Simulation summary

[DFT (r2SCAN)] CrRu5 (Cm): magnetic moment = 0.00 μB/atom
[DFT (PBEsol)] rocksalt uranium(II) oxide: magnetic moment = 0.91 μB/atom
[r2SCAN+U] MgCoGe2O6 (P21/c): magnetic moment = 0.00 μB/atom
[DFT (r2SCAN)] YTiAs (I4/mmm, #139): magnetic moment = 0.00 μB/atom
[rMS-RPBEl] Y2MnV3Al4C2 (Fmmm, #69) (remark: not the ground state): magnetic moment = 0.32 μB/atom
[r2SCAN+rVV10] NbFeGe(0 1 0) surface (Pnma, #62), 7.6 Å thin film: magnetic moment = 0.73 μB/atom
[revTPSS] NbZnGa2 (I4/mmm, #139): magnetic moment = 0.00 μB/atom
[DFT (PBEsol)] ScGe2 (scandium digermanide) (Cmcm, #63): magnetic moment = 0.00 μB/atom
[DFT (r2SCAN)] YB2C4 (P3121, #152): magnetic moment = 0.00 μB/atom
[r2SCAN+rVV10] Rb2VTe3 (P-1, #2): magnetic moment = 0.00 μB/atom
[revTPSS] MnCo2Pb (Fm-3m): magnetic moment = 1.29 μB/atom
[r2SCAN+U] LaVO3 (Pnma): magnetic moment = 0.00 μB/atom
[r2SCAN+U] MnNb2O6 (manganese(II) niobate) (C2/m, #12): magnetic moment = 0.00 μB/atom
[DFT (r2SCAN)] Gd2Zr2O7 (gadolinium zirconate) (Fd-3m, #227): magnetic moment = 0.00 μB/atom
[DFT-LDA] FeIr4Zn, (110) film, about 8 Å thick, with Co for the outermost Fe: magnetic moment = 0.26 μB/atom
[r2SCAN+U] CsV(SO4)2 (R-3, #148): magnetic moment = 0.17 μB/atom
[r2SCAN+rVV10] BiCu2O4 (I41/a, #88): magnetic moment = 0.00 μB/atom
[DFT (r2SCAN)] ZnNi5V4O16 (C2/m, #12): magnetic moment = 0.38 μB/atom
[DFT (r2SCAN)] La2FePdSi4 (Amm2, #38): magnetic moment = 0.00 μB/atom
[DFT (r2SCAN)] Mn(O2)2 (P2/m, #10): magnetic moment = 0.60 μB/atom
[DFT (r2SCAN)] LaV6Sn6 (P6/mmm): magnetic moment = 0.00 μB/atom
[DFT (r2SCAN)] Cr2GeO6 (P42/mnm, #136): magnetic moment = 0.44 μB/atom
[r2SCAN+U] Ni4O3(O2) (R-3m, #166): magnetic moment = 0.00 μB/atom
[DFT (r2SCAN)] MgGa2C2 (P-3m1): magnetic moment = 0.00 μB/atom
[DFT (r2SCAN)] EuMgH4 (Cmc21): magnetic moment = 1.17 μB/atom
[DFT (r2SCAN)] tetragonal germanium monophosphide: magnetic moment = 0.00 μB/atom
[DFT (r2SCAN)] Cs2Se (caesium selenide) (Fm-3m, #225): magnetic moment = 0.00 μB/atom
[r2SCAN+U+rVV10] Ca2FeO3Br (P4/nmm, #129): magnetic moment = 0.00 μB/atom
[WC] Zr2CoNiPb2 (P-4m2, #115): magnetic moment = 0.11 μB/atom
[DFT (r2SCAN)] YCo2Ga3 (Cmcm, #63): magnetic moment = 0.00 μB/atom
[r2SCAN+U+rVV10] MnInSnCl5 (C2/c, #15): magnetic moment = 0.00 μB/atom
[EV93] CmO2 (Fm-3m, #225), -1.5% isotropic strain within the (111) plane: magnetic moment = 2.00 μB/atom